Simulation summary

Sc4Ru2PtSn [R-3m] by r2SCAN meta-GGA -> reflectance (450 nm) 40 %, reflectance (550 nm) 39 %, reflectance (633 nm) 42 %, reflectance (650 nm) 44 %
SrMg2Ir2B [P4/mmm] by r2SCAN meta-GGA -> states at the Fermi level 0.47 per eV per atom
Tl2HgSiTe4 [I-42m] by r²SCAN+rVV10 -> bulk modulus 28 GPa
CuGa7 [Fm-3m], on the lattice of AgGa7 by DFT (PBEsol) -> lowest optical phonon at the zone centre (negative if imaginary) -35.75 cm⁻¹
YNi3Cu2 [P6/mmm] by vdW-DF3-opt2 -> lowest optical phonon at the zone centre (negative if imaginary) 59.71 cm⁻¹
Y3CuGeS7 [P6_3] by r2SCAN meta-GGA (remark: signs depend on the cell's orientation) -> electrons' part of the Pockels coefficient (r33) 0.30 pm/V, electrons' part of the Pockels coefficient (r13) 0.25 pm/V, electrons' part of the Pockels coefficient (r51) 0.26 pm/V, electrons' part of the Pockels coefficient (r41) 0.00 pm/V
NaMgCl3 [R-3] by r2SCAN meta-GGA -> mean Bader charge (Na) 0.89 e, mean Bader charge (Mg) 1.74 e, mean Bader charge (Cl) -0.88 e
HfPt2S6 [C2/m] by r²SCAN+D3(BJ) -> hole mass (harmonic mean over directions) 1.383 m_e
FrReO4 [I4_1/a] by HSE06 hybrid DFT -> calculated band gap 5.96 eV
SrPbF6 [R-3] by DFT (PBEsol) (remark: doubtful) -> lowest optical phonon at the zone centre (negative if imaginary) 37.29 cm⁻¹
Ca2AgRuO6 [R3] by r2SCAN meta-GGA -> mean phonon frequency (Ag) 148 cm-1, mean phonon frequency (Ca) 207 cm-1, mean phonon frequency (Ru) 234 cm-1, mean phonon frequency (O) 385 cm-1
CaLaAu2Sb2 [P6_3/mmc] by r²SCAN+rVV10 -> wavelength (dip in reflectance) 590 nm, reflectance (dip in reflectance) 36 %